DFT results

At the PET-MAD-S 1.6 (machine-learned potential) level, hexagonal ordered BaAgAs0.5Sb0.5 (space group P-6m2) shows a polycrystalline shear modulus in the Voigt-Reuss-Hill approximation of 30.28 GPa, a modulus of elasticity (Hill average) of 74.42 GPa, an elastic constant C11 of 98.38 GPa, an elastic constant C12 of 31.39 GPa, an elastic constant C13 of 22.77 GPa and an elastic constant C33 of 69.02 GPa.

At the SevenNet-0 (machine-learned potential) level, tetragonal NiPd5 (space group P4/mmm) shows a polycrystalline shear modulus in the Voigt-Reuss-Hill approximation of 50.37 GPa, a modulus of elasticity (Hill average) of 137.3 GPa, an elastic constant C11 of 258.8 GPa, an elastic constant C12 of 87.57 GPa, an elastic constant C13 of 155.8 GPa and an elastic constant C33 of 191.7 GPa.